With EAM (force field), we obtain for Ta2TiCo9 (space group P-3m1, #164) a cell volume V (12 atoms) of 149.6 Å³.
Calculations on LuCrO3 (lutetium chromite) (space group R-3, #148) with r²SCAN+U yield a cell volume V (hexagonal axes) of 347.7 Å³ and a number of formula units Z of 6.
Calculations on ordered K1.5Li1.5Bi (space group P-6m2, #187) with PBEsol yield a cell volume V (8 atoms) of 266.7 Å³.
Calculations on YHfN2 (space group R-3m) with PET-OMAD-S (machine-learned potential) yield a cell volume V (hexagonal axes) of 150.8 Å³, a number of atoms in the cell of 12 and a volume per atom of 12.57 Å³.